formula  symmetry  theory  result
TiO2  C2/m  PET-OMAD-S (machine-learned potential)  unit cell volume 208.4 Å³; number of atoms in the cell 18
InAlGaSbAs2  C2  PET-OMAD-S+D3(BJ) (machine-learned potential)  unit cell volume (24 atoms) 614.3 Å³